Within r2SCAN+rVV10, Cs2AtBr7 (I4/mmm) is found to have a distance to the convex hull of 63 meV/atom, a density of 4.13 g/cm^3 and a DFT+SOC formation energy of -0.913 eV/atom.
Te3SeO8 (P-1) was studied in r2SCAN+rVV10, where its distance to the convex hull equals 0.0 meV/atom, its cohesive energy equals 3.79 eV/atom, its density equals 5.60 g/cm^3 and its DFT+SOC formation energy equals -1.026 eV/atom.
Tl2HgNpCl6 (R3) was studied in r2SCAN+rVV10, where its distance to the convex hull equals 104 meV/atom, its cohesive energy equals 3.37 eV/atom, its density equals 5.00 g/cm^3 and its DFT+SOC formation energy equals -1.494 eV/atom.
Within r2SCAN+rVV10, WSeS (P-3m1) is found to have a distance to the convex hull of 11 meV/atom, a cohesive energy of 5.48 eV/atom, a density of 8.43 g/cm^3 and a DFT+SOC formation energy of -0.730 eV/atom.
Within r2SCAN+U, K4PuF10 (C2/m) is found to have a distance to the convex hull of 19 meV/atom and a density of 3.76 g/cm^3.
Sc2TeO6 (P321) was studied in r2SCAN meta-GGA, where its distance to the convex hull equals 0.0 meV/atom, its cohesive energy equals 5.74 eV/atom, its density equals 4.88 g/cm^3 and its DFT+SOC formation energy equals -2.689 eV/atom.
Within r2SCAN meta-GGA, K2TeO3 (P-3) is found to have a distance to the convex hull of 0.0 meV/atom, a cohesive energy of 3.72 eV/atom, a density of 3.49 g/cm^3 and a DFT+SOC formation energy of -1.626 eV/atom.
BaCuCl3 (P2_1/c) was studied in r2SCAN+rVV10, where its distance to the convex hull equals 28 meV/atom, its cohesive energy equals 4.10 eV/atom and its density equals 4.00 g/cm^3.
Cs3TbAc2Se6 (C2/m) was studied in r2SCAN+rVV10 (remark: 4f levels left out), where its distance to the convex hull equals 13 meV/atom, its density equals 5.69 g/cm^3 and its DFT+SOC formation energy equals -2.059 eV/atom.
Within r2SCAN meta-GGA, Ba2CuF6 (C2/m) is found to have a distance to the convex hull of 29 meV/atom, a cohesive energy of 4.88 eV/atom and a density of 5.77 g/cm^3.
Within r2SCAN+rVV10, C14H11ClN2O (P-1) is found to have a distance to the convex hull of 247 meV/atom, a cohesive energy of 5.17 eV/atom and a density of 1.51 g/cm^3.
3R-AgInO2 was studied in r2SCAN meta-GGA, where its distance to the convex hull equals 0.0 meV/atom, its cohesive energy equals 3.98 eV/atom and its density equals 7.17 g/cm^3.
RbFeScF6 (C2) was studied in r2SCAN+U, where its distance to the convex hull equals 46 meV/atom and its density equals 3.14 g/cm^3.
Within r2SCAN meta-GGA, CaAuF6 (P-1) is found to have a distance to the convex hull of 67 meV/atom, a cohesive energy of 3.58 eV/atom, a density of 5.18 g/cm^3 and a DFT+SOC formation energy of -2.255 eV/atom.
Ti4O7 (C2/m) was studied in r2SCAN+U, where its distance to the convex hull equals 43 meV/atom and its density equals 3.61 g/cm^3. In experiments on Ti4O7 (triclinic, P-1), the density is 4.32 g/cm³ (X-ray density).
Within r2SCAN+rVV10, BiNiIn2S6 (P2_1/m) is found to have a distance to the convex hull of 127 meV/atom, a cohesive energy of 3.62 eV/atom, a density of 4.80 g/cm^3 and a DFT+SOC formation energy of -0.470 eV/atom.